First-principles data

Task: estimate the r2SCAN meta-GGA result for the (100) facet of Zr3Cu (P4/mmm) (outermost layer ZrCu, subsurface 2 Zr).
Answer: work function φ 3.49 eV

Q: What does r2SCAN meta-GGA give for SrAu4In2Al (R-3m)?
A: The CIELAB lightness L* is 86, the a* coordinate in CIELAB color space is 0.00, the CIELAB b* is -3 and the metric chroma C*ab is 3.

Task: estimate the DFT-LDA result for Mg2SiGeAs4 (I-4) (remark: doubtful).
Answer: average ε∞ 11.15 and long-wavelength refractive index n∞ averaged over polarisation directions 3.339

Task: estimate the DFT (PBEsol) result for Cs4CuAg3Po4 (I-42m).
Answer: heat of formation -0.43 eV atom⁻¹

Q: What does HSE06 hybrid DFT give for an As substitutional on O (As_O) in indium gallium zinc oxide (R3m) (position 3a, x/a = 0, y/b = 0, z/c = 0.36) (remark: further charges may be stable)?
A: The (0/−) thermodynamic transition level above the valence band edge is 2.50 eV and the (0/−) thermodynamic transition level below the conduction band edge is 0.53 eV.

Q: What does HSE06 with spin–orbit coupling give for electrons in PbS (Pnma)?
A: The Seebeck coefficient (1e+18 cm⁻³ doping, 900 K) is -641 uV/K, the Seebeck coefficient (1e+19 cm⁻³ doping, 900 K) is -445 uV/K, the Seebeck coefficient (1e+20 cm⁻³ doping, 900 K) is -260 uV/K and the Seebeck coefficient (1e+21 cm⁻³ doping, 900 K) is -124 uV/K.

Q: What does r2SCAN with HSE06 band edges give for O on P's site in RuSi4P4 (P1) (site 1a at 0.77 0.64 0.56, in the growth that favours it most) (remark: further charges may be stable)?
A: The formation energy at the VBM for charge state +1 is 1.53 eV, the formation energy at the VBM for charge state 0 is 3.07 eV, the formation energy at the VBM for charge state -1 is 4.55 eV, the formation energy at the VBM for charge state -2 is 6.82 eV and the formation energy at the VBM for charge state -3 is 9.32 eV.

Task: estimate the r2SCAN meta-GGA result for Ti6O (P-31m).
Answer: plasma frequency ωp 2.57 eV, rms band velocity at the Fermi level 2.51 ×10⁵ m/s, ρλ 19.3 ×10⁻¹⁶ Ω m², minimum plasma energy ħω_p 2.15 eV, ħω_p (max) 3.26 eV and product of resistivity and electron mean free path along the most favourable axis 12.6 ×10⁻¹⁶ Ω m²

Q: What does r2SCAN meta-GGA give for BaCoGe2 (Cmcm)?
A: The plasma frequency ωp is 2.49 eV, the rms band velocity at the Fermi level is 3.64 ×10⁵ m/s, the ρλ is 30.7 ×10⁻¹⁶ Ω m², the minimum plasma energy ħω_p is 1.08 eV, the ħω_p (max) is 3.72 eV and the product of resistivity and electron mean free path along the most favourable axis is 13.5 ×10⁻¹⁶ Ω m².

Task: estimate the r2SCAN+rVV10 result for C12H10O4PbS2 (C2/c).
Answer: carbon 2p occupation number per atom 2.5, C 2p-band center vs. VBM (occupied states) -5.71 eV, oxygen 2p occupation number per atom 4.1, O 2p-band center vs. VBM (occupied states) -4.89 eV, sulfur 3p occupation number per atom 4.3 and S 3p-band center vs. VBM (occupied states) -2.27 eV

Task: estimate the r2SCAN meta-GGA result for Ho2Au2In (P4/mbm).
Answer: interband part of Im ε(ω) at a photon energy of 0.5 eV 55, interband part of Im ε(ω) at a photon energy of 0.75 eV 51, interband part of Im ε(ω) at a photon energy of 1 eV 39, interband part of Im ε(ω) at a photon energy of 1.25 eV 31, interband part of Im ε(ω) at a photon energy of 1.5 eV 24 and interband part of Im ε(ω) at a photon energy of 2 eV 13

Task: estimate the r2SCAN meta-GGA result for MgPtCuGa (F-43m).
Answer: plasma frequency ωp 8.09 eV, rms band velocity at the Fermi level 11.3 ×10⁵ m/s and ρλ 8.53 ×10⁻¹⁶ Ω m²

Q: What does r2SCAN+rVV10 give for I41md NbP(001) on P-1 HfZrO4(001) [baddeleyite (001)]?
A: The smallest cross-interface atomic separation is 2.08 Å.

Task: estimate the r2SCAN meta-GGA result for yttrium sesquicarbide (C2/m).
Answer: total magnetic moment per atom 0.00 μB per atom

Task: estimate the r2SCAN+rVV10 with HSE06 band edges result for a β-W(111)/Ge2Sb2Te5(0001) stack (remark: this method failed a lab check: a barrier's change between two metals on one substrate).
Answer: barrier height ΦBn 0.46 eV and barrier height ΦBp -0.13 eV

Q: What does r2SCAN meta-GGA give for Er6Cu16Al7 (Fm-3m)?
A: The density of electronic states at εF is 0.45 per eV per atom.

Task: estimate the HSE06 hybrid DFT result for a W substitutional on Nb (W_Nb) in Nb2O2(Se2O5)(SeO3)2 (Pc) (position 2a, x/a = 0, y/b = 0.0, z/c = 0) (remark: further charges may be stable).
Answer: (+/−) thermodynamic transition level above the valence band edge 2.83 eV and (+/−) thermodynamic transition level below the conduction band edge 0.88 eV

Task: estimate the r2SCAN meta-GGA result for UPtGa (P-62m).
Answer: abs(m_spin) on U (SOC) 2.01 μB

Q: What does r2SCAN meta-GGA give for Nd4N2S3 (C2/m)?
A: The effective mass of holes at 10° to the ab-plane normal is 0.42 m_e, the b-axis hole effective mass is 1.3 m_e and the m* of holes at 10° from the a-axis is 5.0 m_e.

Q: What does r2SCAN+D3(BJ) give for HfZr2Se3Te3 (P3m1) (P = 1.5 GPa) (remark: without LO-TO splitting)?
A: The maximum zone-center phonon frequency (no LO-TO splitting) is 252 cm^-1.

Q: What does r2SCAN meta-GGA give for AlPO4 (P6222)?
A: The electron effective mass is 0.55 m_e.

Task: estimate the r2SCAN meta-GGA result for La2Ir3PdSn4 (P-4m2).
Answer: plasma frequency ωp 3.77 eV, rms band velocity at the Fermi level 4.47 ×10⁵ m/s, ρλ 16.3 ×10⁻¹⁶ Ω m², minimum plasma energy ħω_p 2.15 eV, ħω_p (max) 4.36 eV and product of resistivity and electron mean free path along the most favourable axis 12.5 ×10⁻¹⁶ Ω m²

Task: estimate the HSE06 with spin–orbit coupling result for ruarsite (RuAsS) (P2_1/c).
Answer: S (undoped, τ ∝ 1/DOS, 900 K) 95 uV/K

Task: estimate the r2SCAN meta-GGA result for LiZnAsS4 (I-4).
Answer: electron effective mass in the ab plane 1.4 m_e and electron m* (∥ c) 0.95 m_e

Task: estimate the HSE06+D3(BJ) result for monoclinic VTe2 (C2/m).
Answer: total magnetic moment per atom 0.57 μB per atom

Q: What does r2SCAN meta-GGA give for a random substitutional alloy of Al0.5Ir0.5F3 (R-3c)?
A: The mixing enthalpy ΔH_mix is 31.0 meV atom⁻¹, the solid-solution interaction parameter W is 0.495 eV per shared site, the D_calc is 6.11 g/cm³ and the relative volume deviation from Vegard's law is -0.9 %.

Task: estimate the r2SCAN meta-GGA result for Cs2Pb(NO3)2Cl2 (I4_1/amd).
Answer: electronic part of the relative permittivity (εel) 3.00, ε_ionic 10.8, refractive index 1.73, birefringence magnitude 0.061, optical reflectivity at photon energies below Eg 0.072 and high-frequency polarizability α∞ 25.6 Å³ per formula unit

Q: What does r2SCAN meta-GGA give for the (201) surface of FeCoSi2 (P21)?
A: The surface formation energy is 2.37 J/m².

Task: estimate the PET-MAD-S 1.6 (machine-learned potential) result for an In substitutional on Sc (In_Sc) (site 3 of 3) in Sc5Ti3N8 (R-3m) (1 in every 10 substituted).
Answer: substitution energy 5.59 eV

Q: What does r2SCAN with HSE06 band edges give for Cu vacancy in AgCuCdSiSe4 (I-4)?
A: The (0/−) thermodynamic transition level above the valence band edge is 0.07 eV and the (0/−) thermodynamic transition level below the conduction band edge is 1.30 eV.

Task: estimate the a fit to the RPA's screening (on r2SCAN's bands) result for silver metagermanate (P2_12_12_1).
Answer: inverse screening length 1.35 Å⁻¹

Task: estimate the DFT (PBEsol) result for Cd3HgSe4 (Pm) ((100) in-plane biaxial strain of -3.6%, no out-of-plane cell relaxation).
Answer: strain-induced change in total energy 30.03 meV atom⁻¹ and average in-plane normal stress (+ tensile, − compressive) -4.916 GPa